Simulation summary

Task: estimate the r2SCAN result for a (0 1 0) slab of W₂MoVO₈ [Cmmm] (3.4 Å thick film).
Answer: electronic DOS in a window of about ±0.2 eV centered on the Fermi energy 0.337 states/eV per atom

Q: What does HSE06 give for Ti₄AuIn₃ [P4/mmm] (with the lattice vectors of Zr₄AuIn₃)?
A: The electronic DOS in a window of about ±0.2 eV centered on the Fermi energy is 0.654 states/eV per atom.